First-principles data

Calculations on L12 TaCo3 with GGA-PBEsol yield a unit cell volume (4 atoms) of 46.18 Å³.
With GGA-PBE, we obtain for LiBiNb2O6 [P4/mmm] a unit cell volume (10 atoms) of 130.7 Å³.